First-principles data

| crystal | symmetry | theory | result |
|---|---|---|---|
| MnPdO₆ | P1 | r²SCAN+rVV10 | field gradient Vzz (Mn) 10.2 ×10²¹ V/m²; field gradient's asymmetry (Mn) 0.34; quadrupole coupling size (Mn) 81.2 MHz; highest NQR line (Mn) 23.8 MHz |
| Rb₂SnS₃ | P1̄ | r²SCAN+rVV10 | field gradient Vzz (Sn) -14.5 ×10²¹ V/m²; field gradient's asymmetry (Sn) 0.92 |
| Ac₂HfP₂N₆ | R3̄m | r2SCAN | field gradient Vzz (P) -2.07 ×10²¹ V/m²; field gradient's asymmetry (P) 0.00; field gradient Vzz (N) 1.61 ×10²¹ V/m²; field gradient's asymmetry (N) 0.52; quadrupole coupling size (N) 0.795 MHz; highest NQR line (N) 0.700 MHz |
| Ba2RhBi6 | P-3m1 | r²SCAN+rVV10 | field gradient Vzz (Ba) 2.53 ×10²¹ V/m²; field gradient's asymmetry (Ba) 0.00; quadrupole coupling size (Ba) 14.5 MHz; highest NQR line (Ba) 7.23 MHz; field gradient Vzz (Rh) -3.60 ×10²¹ V/m²; field gradient's asymmetry (Rh) 0.00 |
| Fr₂PtS₂ | Immm | r²SCAN+rVV10 | field gradient Vzz (Fr) -20.1 ×10²¹ V/m²; field gradient's asymmetry (Fr) 0.71; field gradient Vzz (S) -11.3 ×10²¹ V/m²; field gradient's asymmetry (S) 0.62; quadrupole coupling size (S) 19.0 MHz; highest NQR line (S) 10.1 MHz |
| TiNbSn | P63/mmc | r2SCAN | field gradient Vzz (Ti) 2.66 ×10²¹ V/m²; field gradient's asymmetry (Ti) 0.00; quadrupole coupling size (Ti) 15.9 MHz; highest NQR line (Ti) 3.41 MHz; field gradient Vzz (Nb) -4.83 ×10²¹ V/m²; field gradient's asymmetry (Nb) 0.00 |
| Cs₅SbS₄F₂ | Amm2 | r²SCAN+rVV10 | field gradient Vzz (Sb) -1.26 ×10²¹ V/m²; field gradient's asymmetry (Sb) 0.98; quadrupole coupling size (Sb) 16.5 MHz; highest NQR line (Sb) 4.39 MHz; field gradient Vzz (F) 0.32 ×10²¹ V/m²; field gradient's asymmetry (F) 0.70 |
| ZrNb₂Ru₃ | P4/mmm | r2SCAN | field gradient Vzz (Zr) -0.58 ×10²¹ V/m²; field gradient's asymmetry (Zr) 0.00; quadrupole coupling size (Zr) 2.47 MHz; highest NQR line (Zr) 0.740 MHz; field gradient Vzz (Nb) -0.11 ×10²¹ V/m²; field gradient's asymmetry (Nb) 0.00 |
| Ca3Ir4Ga4 | I-43m | r2SCAN | field gradient Vzz (Ca) -5.37 ×10²¹ V/m²; field gradient's asymmetry (Ca) 0.00; quadrupole coupling size (Ca) 5.29 MHz; highest NQR line (Ca) 1.13 MHz; field gradient Vzz (Ga) -11.5 ×10²¹ V/m²; field gradient's asymmetry (Ga) 0.00 |
| Hf₈Rh₂O | C2/m | r2SCAN | field gradient Vzz (Rh) -11.9 ×10²¹ V/m²; field gradient's asymmetry (Rh) 0.84; field gradient Vzz (O) -1.03 ×10²¹ V/m²; field gradient's asymmetry (O) 0.08; quadrupole coupling size (O) 0.636 MHz; highest NQR line (O) 0.191 MHz |
| Ba₂NdMoO₆ | C2/m | r²SCAN+U | field gradient Vzz (Ba) -5.98 ×10²¹ V/m²; field gradient's asymmetry (Ba) 0.85; quadrupole coupling size (Ba) 34.1 MHz; highest NQR line (Ba) 19.0 MHz; field gradient Vzz (Mo) 7.09 ×10²¹ V/m²; field gradient's asymmetry (Mo) 0.18 |
| Sr2Pt3Sn4Ge | P-4m2 | r2SCAN | field gradient Vzz (Sr) -2.12 ×10²¹ V/m²; field gradient's asymmetry (Sr) 0.39; quadrupole coupling size (Sr) 15.6 MHz; highest NQR line (Sr) 2.58 MHz; field gradient Vzz (Ge) -14.2 ×10²¹ V/m²; field gradient's asymmetry (Ge) 0.00 |